## HfZrW₄ in F4̄3m
PBE results
cell volume V: 445.5 Å³
number of atoms in the cell: 24

## Cs₂RbCa₂F₇ in I4/mmm
r2SCAN+rVV10 results
volume of the unit cell (Z = 2): 465.1 Å³
volume per atom: 19.38 Å³

## zirconium disulfide (ZrS₂) in Fd3̄m
vdW-DF2 results
conventional cell volume (48 atoms): 1214 Å³

## GaInN₂ in P3m1
revPBE results
unit-cell volume: 57.03 Å³
number of formula units Z: 1

## PtNiSi₂ in P2₁
PBEsol results
volume of the unit cell (Z = 4): 214.6 Å³

## ThRh₂Be₂ in I4/mmm
PBE results
unit cell volume: 154.4 Å³
number of formula units Z: 2

## Y₂MgSiO₆ in P2₁/c
r²SCAN results
volume of the unit cell (Z = 2): 206.8 Å³
volume per atom: 10.34 Å³

## Cu₂CdGeSe₂S₂ in P1
SOGGA results
unit cell volume (8 atoms): 166.1 Å³